DFT results

crystal, space group, method, result
Al₉CuAg₂, "P3̄m1, #164", DFT (r2SCAN), unit cell volume 190.8 Å³; number of formula units Z 1
AlGa₂InSb₄, "P1, #1", DFT-PBEsol, cell volume V (8 atoms) 242.1 Å³
GeSi4C4Sn, R3m, rev-vdW-DF2, unit cell volume (hexagonal axes) 402.4 Å³; number of atoms in the cell 30
KCr2SbO6, Cmcm, DFT (r2SCAN), cell volume (Z = 4) 604.8 Å³
Ga₃AlPAs₂Sb, "P1, #1", DFT-PBEsol, volume of the unit cell 187.3 Å³; number of formula units Z 1
AcKPo₂, "P3̄m1, #164", r2SCAN+rVV10, unit cell volume 175.9 Å³; number of formula units Z 1
Mg4GeSiO8, P3m1, PET-MAD-S 1.6 (machine-learned potential), cell volume 149.7 Å³; number of formula units Z 1
GaY₄N₅, "C2/m, #12", hybrid DFT (HSE06), unit-cell volume (Z = 2) 272.1 Å³
PtLiRbCl₆, "P312, #149", r2SCAN+rVV10, unit cell volume 248.9 Å³; number of formula units Z 1; volume per atom 27.66 Å³
BiLiO₃, "R3̄, #148", DFT (r2SCAN), unit cell volume (hexagonal axes) 372.9 Å³; number of atoms in the cell 30
MgCd2Te3, Cmc21, MACE-MPA-0 (machine-learned potential), conventional cell volume 868.0 Å³; number of formula units Z 4; volume per atom 36.17 Å³
Mn2OSe, Fdd2, DFT (r2SCAN), volume of the conventional unit cell (32 atoms) 559.5 Å³